Simulation summary

With r2SCAN+rVV10, we obtain for BaSb2 (space group Pc) a number of electrons in occupied 5p states per Ba atom of 6.0, a band center ε_5p − E_VBM of occupied Ba states of -13.79 eV, a number of electrons in occupied 5s states per Sb atom of 1.8, a band center ε_5s − E_VBM of occupied Sb states of -8.95 eV, a number of electrons in occupied 5p states per Sb atom of 3.8 and a band center ε_5p − E_VBM of occupied Sb states of -2.25 eV.

With DFT (r2SCAN), we obtain for LiEuP3O9 (space group P-1) a number of electrons in occupied 5d states per Eu atom of 0.7, a band center ε_5d − E_VBM of occupied Eu states of -8.24 eV, a number of electrons in occupied 4f states per Eu atom of 7.0, a band center ε_4f − E_VBM of occupied Eu states of -0.07 eV, a number of electrons in occupied 3p states per P atom of 0.8 and a band center ε_3p − E_VBM of occupied P states of -9.59 eV.

Calculations on Ti4GaSn (space group P-6m2) ((0001) plane strained biaxially by +1%) with DFT (r2SCAN) yield a volume per atom of 17 A^3/atom.

With DFT (r2SCAN), we obtain for Ba6RhPdIn (space group P312) a main component V_zz of the EFG tensor at Pd of -1.19 ×10²¹ V/m², an EFG asymmetry (Pd) of 0.00, a magnitude of the Pd quadrupole coupling constant of 19.0 MHz, a highest pure quadrupole resonance frequency of palladium of 5.70 MHz, a main component V_zz of the EFG tensor at In of 0.86 ×10²¹ V/m² and an EFG asymmetry (In) of 0.00.